## orthorhombic PbGeTeSe [Pmn2₁, No. 31]
PBE results
formation energy: -0.31 eV per atom

## NaCl-type SrS, ε_[001] = +1%, uniaxial
LAK results
remark: doubtful
electron effective mass: 0.44 electron masses

## tetragonal strontium ruthenium boride SrRuB [P4/nmm, No. 129]
r²SCAN+rVV10 results
density: 4.69 g/cm³
energy above competing phases: 4 meV/atom
cohesive energy: 5.29 eV/atom
states at Fermi level: 0.58 per eV per atom

## orthorhombic mercury tin sulfide HgSnS₃ [C222₁, No. 20]
r²SCAN+rVV10 results
formation energy: -0.33 eV per atom

## tetragonal AgSeF₅ [P4, No. 75]
rev-vdW-DF2 results
volume: 21.7 Å³ per atom

## trigonal Mg₂OF₂ [P3̄m1, No. 164]
HSE06 results
calculated least direct gap: 7.07 eV

## Na3(BF4)F2 [C2/m]
r2SCAN results
magnetic moment: 0.00 μB per atom

## tetragonal potassium barium iron selenide KBa₂FeSe₄ [I4̄2m, No. 121]
r2SCAN results
calculated least direct gap: 1.46 eV

## orthorhombic titanium nickel arsenide TiNiAs [Pnma, No. 62]
r2SCAN results
bulk modulus: 177 GPa

## monoclinic CdP₈Te [P2, No. 3]
r²SCAN+rVV10 results
density: 3.44 g/cm³
energy above competing phases: 27 meV/atom
cohesive energy: 3.30 eV/atom

## TmRhBi [P-62m]
r2SCAN results
remark: 4f moments left out
magnetic moment: 0.00 μB per atom

## hexagonal Sc₂CSe [P6₃/mmc, No. 194]
r²SCAN+rVV10 results
volume: 16.2 Å³ per atom